Computed values

- AuAgK2Se2 in C2/m, at the lattice parameters of K2AgAuS2: DFT (r2SCAN) bulk modulus B 30 GPa